DFT results

[vdW-DF-cx] CsCl-type CuY: cell volume (2 atoms) = 40.78 Å³